With DFT-r2SCAN, we obtain for Ag24RuSb7O32 [C2] a ρ of 7.59 g/cm^3, an energy above the convex hull of competing phases of 7 meV per atom and a crystal binding energy relative to isolated atoms of 3.62 eV atom⁻¹. Calculations on tetragonal AlGaLi₂Se₄ [No. 82] (for T = 600 K) with DFT-r2SCAN yield a frequency below which phonons contribute 50% of κL of 40 cm^-1 and a frequency below which phonons contribute 90% of κL of 97 cm^-1. Calculations on monoclinic PdCdRbBr₆ [No. 5] with r2SCAN+rVV10 yield an energy above hull (E_hull) of 88 meV per atom, a crystal binding energy relative to isolated atoms of 2.63 eV atom⁻¹ and a ρ of 4.26 g/cm^3. Calculations on tetragonal Al₆WNb [No. 123] with DFT-r2SCAN (remark: metallic, and in good metals electrons carry most of the heat) yield a B/G ratio of 1.48, a compressional wave velocity of 6.85 km s⁻¹, a shear sound velocity of 4.08 km s⁻¹, a Debye-averaged speed of sound of 4.52 km s⁻¹, a Debye temperature TD of 541 K and an amorphous limit of the lattice thermal conductivity of 1.4 W/mK. Calculations on trigonal NpPdNiO₆ [No. 163] with r2SCAN+U yield a site-resolved magnetic moment (Ni) of 1.69 Bohr magnetons and a site-resolved magnetic moment (Np) of 1.07 Bohr magnetons. Calculations on tetragonal PtScCa [No. 129] with DFT-r2SCAN yield a Ca 3d projected DOS at the Fermi level (states/eV per Ca atom) of 0.63, a Sc 3d projected DOS at the Fermi level (states/eV per Sc atom) of 1.32 and a Pt 5d projected DOS at the Fermi level (states/eV per Pt atom) of 0.14. Calculations on rhombohedral Ga₅Mo [No. 167] with DFT-r2SCAN yield a worst-axis resistivity scaling figure of merit ρ0 × λ of 20.6 ×10⁻¹⁶ Ω m². With r2SCAN, quasi-harmonic to first order, we obtain for orthorhombic Rh₅ThP₂ [No. 71] a mean linear thermal expansion coefficient at 300 K from r2SCAN of 9.8 ppm/°C, an average linear thermal expansion coefficient from 300 to 1000 K calculated with r2SCAN of 10.4 ppm/°C, an average Grüneisen parameter at 300 K (r2SCAN) of 2.49 and a thermal pressure coefficient αK_T at 300 K calculated with r²SCAN of 6.14 MPa/K. Calculations on orthorhombic Ti₄O₃N₂ [No. 71] (compare: mixture) with BEEF-vdW against the same mixture relaxed again yield a BEEF-vdW energy relative to the mixture of competing phases of 3 meV per atom. Calculations on Na2PdF4 [P21/c] with DFT-r2SCAN yield an average volume of sodium atoms by Bader partitioning of 8.1 Å3, an average volume of palladium atoms by Bader partitioning of 17.5 Å3 and an average volume of fluorine atoms by Bader partitioning of 15.1 Å3. With r2SCAN+rVV10, we obtain for orthorhombic Mo₄C₁₅O₄N₃Cl₈ [No. 38] an average volume per atom of 13.9 Å3/atom. With DFT-r2SCAN, we obtain for monoclinic NbTi₄N₅ [No. 12] a L* value of 91, a color coordinate a* of -4, a CIELAB b* of 27 and a C*ab of 27. With DFT-HSE06, we obtain for cubic CdMoSr₂O₆ [No. 225] (using the Sr₂UCdO₆ cell parameters) a calculated electronic band gap of 3.55 eV. With Boltzmann equation in the hybrid HSE06, we obtain for orthorhombic Sm₂Te₃ (samarium sesquitelluride) [No. 62] an off-diagonal fraction κOD/κL at 300 K from phonon Boltzmann transport at the HSE06 level of 11.58 % and a mode-averaged relative phonon linewidth ⟨Γ/ω⟩ (HSE06 + BTE, 300 K) of 1.26 %. With DFT-r2SCAN, we obtain for tetragonal Zn₄AuSr₅ [No. 123] an ε2^inter(3 eV) of 4.4 and an ε2^inter(5 eV) of 5.0. With PET-OMat-S (machine-learned potential), we obtain for TaNb2CN2 [P3m1] a modulus of rigidity (Hill average) of 190.1 GPa, a Young's modulus (Voigt–Reuss–Hill average) of 472.0 GPa, an elastic constant C11 of 542.0 GPa, an elastic constant C12 of 168.4 GPa, an elastic constant C13 of 155.6 GPa and an elastic constant C33 of 715.9 GPa. Calculations on BiCoO(PO4) [P21/c] (at 300 K) with r2SCAN+U yield a 50% quantile of the κL-weighted phonon frequency distribution for a 100 nm grain size of 48 cm^-1 and a 90% quantile of the κL-weighted phonon frequency distribution for a 100 nm grain size of 227 cm^-1. Calculations on kesterite SnZnAg₂Te₄ (ε_biax = +2.25% in the (001) plane) with DFT-r2SCAN yield a minimum optical phonon frequency ω_min at the Γ point (imaginary modes negative) of 29.04 cm^-1. Calculations on trigonal Pd₂MgCaGe₂ [No. 164] with MS2 yield an average volume per atom of 18.7 Å3/atom. Calculations on monoclinic CrBa₂O₄ [No. 14] with r2SCAN+U shifted to the HSE06 gap yield a long-wavelength limit of the optical refractive index n∞ of 1.94, an optical dielectric constant of 3.75, a real refractive index (589 nm) of 1.98, a long-wavelength birefringence of 0.072, a Δn(589 nm) of 0.080 and an Abbe number Vd of 27. With r2SCAN+rVV10, we obtain for Y6C2I7 [C2/m] a spontaneous magnetization of 0.018 T and a spin polarisation P(EF) of -4 %. Calculations on Cu₃Sn(001) covered by CoSn(101̄0) with r2SCAN+rVV10 yield a work of separation W_sep of 2.85 J m⁻², a closest atomic contact across the interface of 2.57 Å and a Φ(film) − Φ(substrate) of -0.29 eV. Calculations on monoclinic Fe₂Y₅ [No. 15] with DFT-r2SCAN yield an EFG Vzz (Fe) of -2.47 ×10²¹ V/m² and an EFG asymmetry (Fe) of 0.76. Calculations on tetragonal NpYGe₂O₈ [No. 119] with DFT-HSE06 yield a calculated electronic band gap of 2.41 eV.